| crystal | symmetry | case | theory | result |
|---|---|---|---|---|
| Mg6N2PSb | #44 | - | r²SCAN, of the electrons alone, at long wavelengths | refractive index (RI) 2.979; birefringence Δn 0.013 |
| BN5Si2Zn2 | #4 | compare: mixture | RPBE | GGA-RPBE atomic volume 9.66 Å³ per atom; formation energy computed using the RPBE functional -0.555 eV/atom |